compound & symmetry & experimental value & functional & result \\
\hline
1T-ZrSe2 & P-3m1 & density 5.48 g/cm³ (hexagonal), cohesive energy 5.09 eV per atom (heats of formation) & r2SCAN+rVV10 & density 5.38 g/cm³; energy above competing phases -127 meV/atom; cohesive energy 5.36 eV/atom \\
Li₂PPd₃ & R3̄m & - & r2SCAN & states at the Fermi level per eV per atom of its element (Pd 4d) 0.29; states at the Fermi level per eV per atom of its element (P 3p) 0.46 \\